potassium hexafluoroaurate(V) (KAuF₆) [R3̄m] was studied in PBEsol (remark: without LO-TO splitting), where its maximum zone-center phonon frequency (no LO-TO splitting) equals 620 1/cm. ZrHf3N4 [Pm-3m] was studied in PET-OMAD-S (machine-learned potential) (remark: without LO-TO splitting), where its maximum zone-center phonon frequency (no LO-TO splitting) equals 532 1/cm.